DFT results

crystal, space group, theory, result
NpCe2O6, #164, r2SCAN+U, magnetic moment 0.3 μB per atom
CoFe5(150) surface, #65, r2SCAN, surface energy γ 2.6 J/m²